DFT results

| Compound | Symmetry | Theory | Result |
|---|---|---|---|
| YFeAl4 | Pmma | r²SCAN | nearest neighbours (Fe–Al) 2.30 Å; nearest neighbours (Y–Fe) 2.89 Å |
| YScIn2O6 | R3, No. 146 | r²SCAN | nearest neighbours (Sc–O) 2.10 Å; nearest neighbours (In–O) 2.12 Å; nearest neighbours (Y–O) 2.20 Å |
| Na3UF7 | Cm, No. 8 | r2SCAN+U | nearest neighbours (U–F) 2.21 Å; nearest neighbours (Na–F) 2.24 Å |
| Zr5Fe2Sb | I4/mcm | r²SCAN | nearest neighbours (Zr–Fe) 2.73 Å; nearest neighbours (Zr–Sb) 3.03 Å |
| MgZn5Al | Pnma, No. 62 | r²SCAN | nearest neighbours (Zn–Zn) 2.47 Å; nearest neighbours (Zn–Al) 2.51 Å; nearest neighbours (Mg–Zn) 2.92 Å |
| AgC12N2H8Cl | C2, No. 5 | r2SCAN+rVV10 | nearest neighbours (C–H) 1.09 Å; nearest neighbours (C–N) 1.32 Å; nearest neighbours (C–C) 1.36 Å; nearest neighbours (Ag–N) 2.38 Å; nearest neighbours (Ag–Cl) 2.53 Å |
| BaSr2CaSb2O | I4mm, No. 107 | r2SCAN+rVV10 | nearest neighbours (Ca–O) 2.32 Å; nearest neighbours (Sr–O) 2.51 Å; nearest neighbours (Ba–Sb) 3.29 Å; nearest neighbours (Sr–Sb) 3.37 Å |
| SrCuCrTe3 | P2_1/m, No. 11 | r2SCAN+rVV10 | nearest neighbours (Cu–Cu) 2.61 Å; nearest neighbours (Cu–Te) 2.63 Å; nearest neighbours (Cr–Te) 2.74 Å; nearest neighbours (Sr–Te) 3.31 Å |